Calculated properties

Compound  Symmetry  Case  Theory  Remark  Result
Ru2MnSe5  No. 12  -  r2SCAN+rVV10  -  volume 20 Å³/atom
SnBiCsBr6  No. 149  -  r2SCAN+rVV10  -  energy above hull 58 meV/atom; cohesive energy 2.82 eV/atom; density 4.18 g/cm³; formation energy with spin-orbit coupling -1.033 eV/atom
Ga4Se3S  P63mc  -  HSE06 with spin-orbit coupling where it matters, at 300 K  -  density-of-states mass of the holes in HSE06 0.78 mₑ
Bi2SnSr2  No. 71  -  r2SCAN+rVV10  with spin-orbit coupling  energy above competing phases 44 meV/atom
MnMg2GdH8  No. 164  -  DFT-r2SCAN  -  electrons per atom (filled shells, Gd 5d) 1.9; band centre from the valence band top (filled shells, Gd 5d) -3.88 eV; electrons per atom (filled shells, Gd 4f) 7.1; band centre from the valence band top (filled shells, Gd 4f) -5.46 eV; electrons per atom (filled shells, Mn 3d) 6.5; band centre from the valence band top (filled shells, Mn 3d) -1.08 eV
Hf2WMn3  R-3m  -  DFT-r2SCAN  -  interband ε2 (3 eV) 20; interband ε2 (5 eV) 9.2
ordered SrMg0.25Zn0.75  No. 25  -  DFT-r2SCAN  -  field gradient Vzz (Mg) 0.98 ×10²¹ V/m²; field gradient's asymmetry (Mg) 0.72; quadrupole coupling size (Mg) 4.73 MHz; highest NQR line (Mg) 1.31 MHz
Sr2Pt4Sn3Ge  P-4m2  -  DFT-r2SCAN  -  width of hyperbolic range 0.00 eV; mean interband ε2 from 800 to 2500 nm 40
Ba2Ru3O10H  No. 19  -  DFT-r2SCAN  -  field gradient Vzz (H) 4.21 ×10²¹ V/m²; field gradient's asymmetry (H) 0.05; quadrupole coupling size (H) 0.291 MHz; highest NQR line (H) 0.222 MHz
Pt6WMg  No. 123  -  DFT-r2SCAN  -  formation energy -0.5 eV/atom
Zr11N12  R-3m  -  DFT-r2SCAN  -  density 6.92 g/cm³; energy above competing phases 95 meV/atom; cohesive energy 7.04 eV/atom; states at Fermi level 0.25 per eV per atom
Cu (100) [Fm-3m] contact on SrAs (10-10) [P-62m]  -  -  r2SCAN+rVV10 with HSE06 band edges  this method failed a lab check: a barrier's change between two metals on one substrate  electron barrier 0.0570 eV; hole barrier 0.514 eV
RuNb8  No. 139  -  DFT-r2SCAN  -  colour CIELAB (L*) 84; colour CIELAB (a*) -1; colour CIELAB (b*) 3; colour CIELAB (C*) 4
PtY2Ge3  No. 69  -  DFT-r2SCAN  -  mean Bader charge (Y) 1.75 e; mean Bader charge (Pt) -1.58 e; mean Bader charge (Ge) -0.64 e
Cd3PbSeTe3  No. 25  (001)-plane biaxial strain: -0.5%  DFT-r2SCAN  -  volume 36 Å³/atom
PtLa8As3Te4  No. 166  neutral vacancy on the As sublattice (V_{As}), 32-atom supercell, elemental reference states  DFT-r2SCAN  -  formation energy 4.4 eV